First-principles data

According to DFT (r2SCAN), CuScS2 (space group P2/m, no. 10) has a unit cell volume (8 atoms) of 145.2 Å³.
At the r2SCAN+D3(BJ) level, ordered WS0.5Se1.5 (space group C2/m, no. 12) shows a unit cell volume of 477.7 Å³ and a number of atoms in the cell of 24.
According to r2SCAN+SOC, TaRhPt (space group Imm2, no. 44) has a unit cell volume of 92.53 Å³ and a number of formula units Z of 2.
At the PET-OMAD-S+D3(BJ) (machine-learned potential) level, ScGaAl2N4 (space group R3m, no. 160) shows a unit-cell volume (hexagonal axes, 24 atoms) of 273.5 Å³.
According to DFT-PBEsol, Cd2HgS3 (space group I-4m2) has a volume of the unit cell (Z = 2) of 300.5 Å³.
According to MS1, HfTiMoNi (space group F-43m, no. 216) has a volume of the unit cell of 249.3 Å³, a number of formula units Z of 4 and a volume per atom of 15.58 Å³.
At the DFT (r2SCAN) level, nitrogen trifluoride (space group R3m, no. 160) shows a volume of the conventional unit cell (hexagonal axes) of 182.9 Å³, a number of formula units Z of 3 and a volume per atom of 15.24 Å³.
According to DFT (LDA), stannite-type silver zinc tin sulfide has a cell volume (16 atoms) of 343.2 Å³ and a volume per atom of 21.45 Å³.